Calculated properties

[derived from HSE06, and from the study of self-trapping (r2SCAN, with the carrier's self-interaction removed), with any spin-orbit correction] Na₂₃AuSi₁₂O₃₆ (P1, No. 1): calculated conduction band minimum relative to the small hole polaron level, with any spin-orbit correction to E_g = 1.53 eV
[derived from HSE06, and from the study of self-trapping (r2SCAN+rVV10, with the carrier's self-interaction removed), with any spin-orbit correction] Cs8(SH)4(SeH)3F (Pm): calculated conduction band minimum relative to the small hole polaron level, with any spin-orbit correction to E_g = 2.65 eV